monoclinic AuAgSn₂(001) surface (No. 11), 14.1 Å film / vdW-DF / electron work function: 3.99 eV
hcp Hf (P63/mmc), (10-10) surface, ending in Hf over Hf / DFT-r2SCAN / half the trace of the surface stress tensor (tensile positive): 1.8 N/m
rhombohedral Sr₂MgPt (No. 160) / r2SCAN+rVV10 / calculated bandgap energy: 0.00 eV
hexagonal Pt₃In (No. 194) / DFT-r2SCAN / interband contribution to ε2 at 3 eV: 13 / interband contribution to ε2 at 5 eV: 5.3
Co3IrN (Pm-3m) / PET-OMat-S (machine-learned potential) / longitudinal wave velocity of the polycrystalline aggregate: 5.354 km s⁻¹ / transverse elastic wave velocity in the polycrystal: 2.867 km s⁻¹ / Debye temperature (elastic): 430.9 K
AlBiSe (P21/m), -2.4% uniaxial strain along [010] / r2SCAN+D3(BJ) / longest Se–neighbour distance in the first coordination sphere: 2.466 Å / average transverse strain: 0.696 %
orthorhombic In₅As₃S₃ (No. 25) / r2SCAN+rVV10 / lattice thermal conductivity along the most conductive direction at 300 K (BTE, r2SCAN): 6.33 W/m·K
tetragonal Ni₂CuSn (No. 139) / DFT (LDA) / electronic density of states near the Fermi level (within about 0.2 eV): 0.577 states/eV per atom / average electron speed at the Fermi level: 5.183 10⁵ m/s
ZnSn3Sb4 (R3m) / r2SCAN+rVV10 / CIELAB lightness L*: 70 / color coordinate a*: -2 / b* (CIELAB color): -2 / chroma in the CIE L*a*b* colour space: 3
amorphous Cu₅₈Si₂₈P₁₄ / DFT-r2SCAN (remark: a learned potential made the glass) / gravimetric density: 5.802 g/cm³ / energy of formation from the elements: 0.076 eV per atom
orthorhombic Ca₆Al₂Sb (No. 71) / DFT-r2SCAN / width of the energy range where the principal components of Re ε differ in sign: 0.00 eV / mean interband ε″ (800–2500 nm): 25
cubic ZrTiAl₄ (No. 216) / DFT-r2SCAN / bare Drude plasma energy: 1.76 eV / lowest plasmon energy: 16.54 eV / solar absorptivity of the opaque material: 42 % / VLT (10 nm film): 17 % / mean interband ε″ (800–2500 nm): 40
YOF(011̄2) covered by rhombohedral GeTe(112̄0) / r2SCAN+rVV10 with HSE06 band edges / Ev(GeTe) - Ev(YOF): 3.99 eV / Ec(GeTe) - Ec(YOF): -1.96 eV
trigonal BaMg₂Sb₂ (No. 164) / AFQMC on cohesion (with the RPA's size correction) / AFQMC cohesive energy: 3.11 eV per atom / correlation share of E_coh: 43 %
monoclinic Sn₃Zn₄SeTe₆ (No. 12) / PET-OMat-S (machine-learned potential) / heat of formation: -0.24 eV per atom
monoclinic YAu₈Sc₇S₁₆ (No. 6) / r2SCANh / electronic part of the relative permittivity (εel): 7.62 / lowest Γ-point optical vibrational wavenumber: 39 cm^-1 / ω_max(Γ) with LO–TO splitting: 403 cm^-1
rhombohedral MgNiCo₃O₈ (No. 166), at 600 K / r2SCAN+U / phonon frequency below which 50% of the heat is carried: 96 cm^-1 / phonon frequency below which 90% of the heat is carried: 264 cm^-1
trigonal WMo₂Te₄Se₂ (No. 156) / r2SCAN + spin-orbit coupling (remark: The undoped crystal's own electrons and holes change the coefficient by 10 μV/K or more up to 10¹⁹ per cm³ at 600 K and up to 10²⁰ at 900 K, and the second set's often at heavier doping and lower temperature too. Those values, of which some even have their sign reversed, hang on the gap, and on giving electrons and holes the same relaxation time. r2SCAN usually makes a gap too narrow. HSE06 gives these bands a gap of 0.71 eV) / Sa (undoped, 300 K): -390 μV/K / Sa (undoped, 600 K): -256 μV/K / Sa (undoped, 900 K): -206 μV/K
orthorhombic Co₂(TeO₃)F₂ (No. 62) / r2SCAN+U / maximum on-site magnetic moment: 2.62 μB / magnetisation μ0M: 0.00 T / energy advantage of parallel spin alignment over the best alternative arrangement: -9 meV per magnetic atom
orthorhombic BiSeI (No. 62) / r2SCAN+rVV10 / CBM effective mass: 0.35 m_0
MgAlCrO₄ spinel (No. 74), temperature: 600, mass of: Cr, mass: 27.0 / Boltzmann equation in r2SCAN+U, with Cr's mass set to 27 / average frequency-normalised phonon broadening at 600 K from Boltzmann transport in r2SCAN+U with a modified mass for one element: 1.34 % / coherence fraction κC/κL at 600 K (r2SCAN+U, BTE, one element's mass changed): 5.44 % / ratio of four-phonon to total scattering for heat-transporting modes at T = 600 K in an r2SCAN+U BTE calculation with the mass of one atomic species altered: 5.9 % / phonon mean free path at 50% cumulative lattice thermal conductivity at 600 K (BTE, r2SCAN+U, one element's mass changed): 38.7 nm
orthorhombic Sn₂Bi (No. 69) / r2SCAN+rVV10 (remark: elastically unstable) / volumetric mass density: 8.39 g/cm³
triclinic C₂₂H₂₄N₄O₄Zn (No. 2) / r2SCAN+rVV10 / CBM effective mass: 5.30 m_0
orthorhombic LiInSe₂, point defect F_{Se}, site 4a at 0.08 0.12 0.37 / r2SCAN+rVV10 with HSE06 band edges / ZPL energy for hole capture by the -1 charge state: 1.41 eV / lattice relaxation energy for hole capture by the -1 charge state: 0.77 eV / mean energy of the phonons coupled to hole capture by a centre of charge -1: 16 meV / lower bound on the Huang–Rhys factor S for hole capture in charge state -1: 47.5 / classical hole capture barrier from the configuration coordinate diagram (initial charge -1): 0.14 eV / PL peak position for radiative hole capture by the -1 charge state: 0.64 eV
monoclinic Cu₂SiSe₃ (No. 9) / DFT-r2SCAN / hull distance: 19 meV per atom / E_coh: 3.69 eV per atom / volumetric mass density: 5.25 g/cm³; vs observed: density = 5.237 g/cm³ (β, monoclinic, X-ray density)
monoclinic U₂CmO₆ (No. 9) / r2SCAN+U / opposite-spin valence band edge below the VBM: 2.60 eV / conduction band edge splitting ΔEc between spin channels: 0.39 eV
orthorhombic GeTe (No. 62), at 600 K / r2SCAN+rVV10 / Λ_median of heat-carrying phonons: 9.3 nm / median group speed of heat-conducting phonon modes: 1.5 km s⁻¹ / median heat-carrier lifetime: 5.5 ps
tetragonal SrZn₂GaSn (No. 107) / DFT-r2SCAN / CIELAB lightness L*: 78 / color coordinate a*: -2 / b* (CIELAB color): -2 / chroma in the CIE L*a*b* colour space: 2
triclinic TlSnSe₃ (No. 2) / r2SCAN+rVV10 / hull distance: 30 meV per atom / E_coh: 3.18 eV per atom / volumetric mass density: 6.37 g/cm³ / ΔEf with SOC: -0.360 eV per atom
Zr3Ni4Ge4 (Immm) / DFT-r2SCAN / mean Bader effective charge QB of Zr: 1.59 e / mean Bader effective charge QB of Ni: -0.42 e / mean Bader effective charge QB of Ge: -0.78 e
defect chalcopyrite CdGa₂Te₄ (No. 82) / DFT-r2SCAN (remark: signs depend on the cell's orientation) / NLO coefficient d14: 92.6 pm/V / NLO coefficient d31: -22.3 pm/V
wolframite-type MnMoO₄(001) surface (No. 13), top layer O, then O / r2SCAN+U / Δz of surface O (positive away from the slab center): -0.22 Å